Pd3AgBi (P21/m, monoclinic) by r²SCAN => optical dielectric constant (real part, 633 nm) -7.2, imaginary dielectric function ε2(633 nm) 19
Zr5CBi3 (P63/mcm, hexagonal) by r²SCAN => optical dielectric constant (real part, 633 nm) 3.3, imaginary dielectric function ε2(633 nm) 23
Y3Zn2Ge4 (C2/m) by r²SCAN => optical dielectric constant (real part, 633 nm) 4.9, imaginary dielectric function ε2(633 nm) 21
NiPtGa2 (C2/m, monoclinic) by r²SCAN => optical dielectric constant (real part, 633 nm) -2.8, imaginary dielectric function ε2(633 nm) 17
Sc3Mg2Pd (Cmmm, orthorhombic) by r²SCAN => optical dielectric constant (real part, 633 nm) -5.1, imaginary dielectric function ε2(633 nm) 15
BaRhPdIn2 (P4/nmm, tetragonal) by r²SCAN => optical dielectric constant (real part, 633 nm) -8.9, imaginary dielectric function ε2(633 nm) 16
YZnAl (P63/mmc, hexagonal) by r²SCAN => optical dielectric constant (real part, 633 nm) -3.5, imaginary dielectric function ε2(633 nm) 11
Y3Mg3IrPdCu (P-6, hexagonal) by r²SCAN => optical dielectric constant (real part, 633 nm) -6.3, imaginary dielectric function ε2(633 nm) 17
AgInGa11 (C2/m, monoclinic) by r²SCAN => optical dielectric constant (real part, 633 nm) -44, imaginary dielectric function ε2(633 nm) 28
BiInS2 (R-3m, rhombohedral) by r2SCAN+rVV10 => optical dielectric constant (real part, 633 nm) 10, imaginary dielectric function ε2(633 nm) 3.9
Ti8FeCo2 (C2/m) by r²SCAN => optical dielectric constant (real part, 633 nm) 8.6, imaginary dielectric function ε2(633 nm) 28
Zr2Co (Pnma, orthorhombic) by r²SCAN => optical dielectric constant (real part, 633 nm) 7.3, imaginary dielectric function ε2(633 nm) 23
SrNi4B4 (P42/n, tetragonal) by r²SCAN => optical dielectric constant (real part, 633 nm) -1.3, imaginary dielectric function ε2(633 nm) 15
ordered W0.5Mo0.5Mn2 (F-43m, cubic) by r²SCAN => optical dielectric constant (real part, 633 nm) 5.0, imaginary dielectric function ε2(633 nm) 32
La3Mg4Pt4 (Immm) by r²SCAN => optical dielectric constant (real part, 633 nm) -6.6, imaginary dielectric function ε2(633 nm) 14
Ba2ZnIn4Ga3 (P-4m2, tetragonal) by r²SCAN => optical dielectric constant (real part, 633 nm) -0.84, imaginary dielectric function ε2(633 nm) 26